Crystal  Symmetry  Method  Remark  Result
Ba3Se2F2  I213  r2SCAN+rVV10  -  unit cell volume 761.0 Å³; number of atoms in the cell 28; volume per atom 27.18 Å³
GdBO3 (gadolinium borate)  C2/c  r2SCAN  -  cell volume 679.2 Å³; number of formula units Z 12
Co2OS  I-42d  PBEsol  not the ground state; doubtful  cell volume 190.0 Å³; number of formula units Z 4
HfZrRu2Sb2  P-4m2  r2SCAN+SOC  -  conventional cell volume 124.9 Å³; number of atoms in the cell 6; volume per atom 20.82 Å³
NaLaS2 (sodium lanthanum sulfide)  R-3m  revPBE  -  volume of the conventional unit cell (hexagonal axes, 12 atoms) 323.1 Å³; volume per atom 26.92 Å³
Mo2C (dimolybdenum carbide)  I4/mcm  rev-vdW-DF2  -  unit cell volume 140.6 Å³; number of formula units Z 4
Mn2CoGe2  Amm2  r2SCAN  -  unit cell volume (Z = 6) 432.0 Å³
HgCrO4 (mercuric chromate)  C2/c  r2SCAN+U  -  volume of the conventional unit cell (24 atoms) 375.4 Å³; volume per atom 15.64 Å³
LaAlBr6  Pnna  r2SCAN  -  volume of the conventional unit cell (32 atoms) 1359 Å³; volume per atom 42.47 Å³
CrRh3  P63/mmc  PBEsol  -  cell volume V (Z = 2) 103.5 Å³; volume per atom 12.94 Å³
Ge4SSeTe2  Pm  PET-MAD-S 1.6 (machine-learned potential)  -  unit cell volume (8 atoms) 206.8 Å³
CaNi2Si2  I4/mmm  PET-OMAD-S (machine-learned potential)  -  conventional cell volume (10 atoms) 148.9 Å³
Zr6Pd6NiSi16  Fm-3m  PBE  -  volume of the unit cell 1821 Å³; number of formula units Z 4
LiAgIn2Se4  Pmn21  r2SCAN+rVV10  -  cell volume V (Z = 2) 426.2 Å³
cubic aluminum nitride  F-43m  PBE  -  volume of the conventional unit cell (Z = 4) 85.94 Å³
Ru2Pt3Ag3  Pmm2  PBEsol  -  unit cell volume (8 atoms) 121.7 Å³
ordered In0.5Al0.5As  P3m1  PBEsol  -  unit-cell volume 407.3 Å³; number of atoms in the cell 16
Y4CoPd11  I4/mmm  r2SCAN  -  volume of the conventional unit cell (Z = 2) 545.9 Å³; volume per atom 17.06 Å³
BaCdW2O8  I-4m2  r2SCAN+rVV10  -  unit cell volume 398.9 Å³; number of formula units Z 2
BaSrNbZrO6  Pmmm  MACE-MPA-0 (machine-learned potential)  -  volume of the unit cell (10 atoms) 145.1 Å³
In4PAs3  Fmm2  LDA  -  unit cell volume 849.0 Å³; number of formula units Z 4
ordered In0.5Ga0.5Br3  C2  optB88-vdW  -  conventional cell volume (16 atoms) 484.1 Å³; volume per atom 30.26 Å³
FeCoPtNi  Pm  PBEsol  -  volume of the conventional unit cell (12 atoms) 142.8 Å³
Mg2Cd2ZnSe5  R3m  MACE-MPA-0 (machine-learned potential)  -  volume of the conventional unit cell (hexagonal axes) 650.9 Å³; number of atoms in the cell 30; volume per atom 21.70 Å³